Simulation summary

## Al₂Cu₃Pt₂ (space group R3m, no. 160)
DFT-PBEsol results
conventional cell volume (hexagonal axes): 282.9 Å³
number of formula units Z: 3